Simulation summary

Formula & Symmetry & Theory & Result \\
\hline
orthorhombic silicon monoselenide & Pnma, orthorhombic & r2SCAN+D4 & sliding energy barrier 8.69 meV/Å^2; interlayer sliding barrier (at the harder gap if there are two) 8.69 meV/Å^2 \\
trigonal K$_{6}$Na$_{6}$C$_{28}$H$_{9}$ & P3, trigonal & r2SCAN+rVV10 & sliding energy barrier 0.12 meV/Å^2; interlayer sliding barrier (at the harder gap if there are two) 0.12 meV/Å^2 \\
rhombohedral WOS & R3m, rhombohedral & r2SCAN+D4 & sliding energy barrier 1.50 meV/Å^2; interlayer sliding barrier (at the harder gap if there are two) 1.50 meV/Å^2 \\
orthorhombic HfBeBi & Cmcm, orthorhombic & r2SCAN+rVV10 & sliding energy barrier 3.95 meV/Å^2; interlayer sliding barrier (at the harder gap if there are two) 3.95 meV/Å^2 \\
trigonal lanthanum dibromide & P-3m1, trigonal & r2SCAN+rVV10 & sliding energy barrier 1.21 meV/Å^2; interlayer sliding barrier (at the harder gap if there are two) 1.23 meV/Å^2 \\
rhombohedral CrHf$_{3}$S$_{8}$ & R-3m, rhombohedral & r2SCAN+rVV10 & sliding energy barrier 2.66 meV/Å^2; interlayer sliding barrier (at the harder gap if there are two) 2.66 meV/Å^2 \\
monoclinic Bi$_{3}$AsTe$_{6}$ & Cm, monoclinic & r2SCAN+D4 & sliding energy barrier 2.06 meV/Å^2; interlayer sliding barrier (at the harder gap if there are two) 2.06 meV/Å^2 \\
hexagonal titanium ditelluride & P6$_{3}$mc, hexagonal & r2SCAN+rVV10 & sliding energy barrier 1.52 meV/Å^2; interlayer sliding barrier (at the harder gap if there are two) 1.52 meV/Å^2 \\
rhombohedral Si$_{2}$S$_{3}$ & R-3, rhombohedral & optB86b-vdW & sliding energy barrier 1.21 meV/Å^2 \\